DFT results

formula	symmetry	case	method	remark	result
Y3Au2In4	C2/m, no. 12	-	r2SCAN meta-GGA	-	4d orbital population per Y atom (occupied states) 2.0; barycentre of the filled part of the Y 4d band referenced to the Fermi energy -2.42 eV; 5d orbital population per Au atom (occupied states) 9.6; barycentre of the filled part of the Au 5d band referenced to the Fermi energy -5.07 eV; 5s orbital population per In atom (occupied states) 1.1; barycentre of the filled part of the In 5s band referenced to the Fermi energy -6.38 eV
Y2CF2	P-3m1	-	r2SCAN shifted to the HSE06 gap	-	calculated absorption onset relative to the band gap 0.20 eV; energy at which direct absorption first reaches 10 per micrometre 2.29 eV; coefficient of direct absorption for 589 nm light 0.00 per μm; ideal solar cell efficiency for a 0.5 μm thick absorber with direct absorption only 17.4 %
triclinic Mg2B2O5	-	substitutional Al impurity at the Mg site (AlMg), 2i site, fractional coordinates 0.23, 0.21, 0.35, growth regime where this defect forms most readily	r2SCAN with HSE06 band edges	-	defect formation energy with E_F halfway between the VBM and CBM 0.09 eV
NbNiAl	Imma, no. 74	-	r2SCAN meta-GGA	-	average volume per atom 14.0 Å³/atom
Fe9Al2Ga	C2/c, no. 15	-	r2SCAN meta-GGA	doubtful: it includes the strain energy of another functional's geometry	formation energy -0.11 eV/atom
Li2PoO3	Cmme, no. 67	-	r2SCAN+rVV10 shifted to the HSE06 gap	-	energy at which direct absorption first reaches 1 per micrometre 4.41 eV; calculated absorption onset relative to the band gap 0.48 eV; energy at which direct absorption first reaches 10 per micrometre 5.04 eV; coefficient of direct absorption for 589 nm light 0.00 per μm; ideal solar cell efficiency for a 0.5 μm thick absorber with direct absorption only 0.0 %
LaPdAuGa2	P4/nmm, no. 129	-	r2SCAN meta-GGA	-	principal component of the electric field gradient at the lanthanum site 4.17 ×10²¹ V/m²; asymmetry parameter η of the La EFG tensor 0.00; La NQCC (absolute value) 20.8 MHz; highest La NQR frequency 4.45 MHz; principal component of the electric field gradient at the palladium site 5.47 ×10²¹ V/m²; asymmetry parameter η of the Pd EFG tensor 0.00
Ba2Mg(BO3)2	R-3m, no. 166	-	r2SCAN meta-GGA	-	G-modulus 27 GPa; E 74 GPa
Y2CuZn4Ga3	P-4m2, no. 115	biaxially strained by -2% in the (100) plane	r2SCAN meta-GGA	-	cell parameter along the c axis 10.29 Å; volumetric mass density 6.913 g/cm³; nearest-neighbor distance averaged over all atoms 2.550 Å; shortest center-to-vertex distance in the Y coordination polyhedron 3.109 Å; maximum distance from Y to its first-shell neighbors 3.355 Å; ε_zz (z normal to the (100) plane) 1.394 %
SrRh2Sb2	P4/nmm, no. 129	(100) facet	r2SCAN meta-GGA	-	surface energy γ 0.75 J/m2
YIn4Br7	C2/m, no. 12	-	r2SCAN+SOC	-	valence-band spin splitting 0.00 meV; coefficient α of the SOC-induced valence-band spin splitting 0.00 eV Å; conduction-band spin splitting 0.00 meV; k-linear conduction-band spin-splitting coefficient 0.00 eV Å
CsU(PO4)2	C2/m, no. 12	-	r2SCAN+U	-	principal component of the electric field gradient at the cesium site 3.68 ×10²¹ V/m²; asymmetry parameter η of the Cs EFG tensor 0.78; Cs NQCC (absolute value) 0.306 MHz; highest Cs NQR frequency 0.061 MHz; principal component of the electric field gradient at the phosphorus site -5.28 ×10²¹ V/m²; asymmetry parameter η of the P EFG tensor 0.10